First-principles data

r2SCAN predicts that the (10-10) surface of Y3Ni2In3 intermetallic [P-62m] (half a plane of YIn termination above In) has a work function of 3.8 eV.
r2SCAN predicts that the (0001) surface of MgGa2 intermetallic [P63/mmc] (half a plane of Mg termination above Ga) has a work function of 3.7 eV.
LDA predicts that the (101) surface of Ti3MoRu2 [P4/mmm] (11.6 Å film) has a work function of 4.1 eV.
r2SCAN predicts that the (01-11) surface of Sc9Mg3O2 (scandium magnesium oxide) [P-3m1] has a work function of 3.5 eV.
r2SCAN predicts that the (100) surface of Pd7Se2 (palladium selenide) [P21/c] (Pd termination above Pd) has a work function of 4.9 eV.
r2SCAN gives the (100) surface of Sr3Ag4In4 [Immm] (ending in Sr3Ag4In4 over Sr3Ag4In4) a work function of 3.5 eV.
r2SCAN predicts that a 2D slab of ZnIn2Se4 (zinc indium selenide) (remark: doubtful) has a work function of 6.5 eV.
r2SCAN+rVV10 predicts that the (201) surface of Y4GeTe3 [Cmmm] has a work function of 3.1 eV.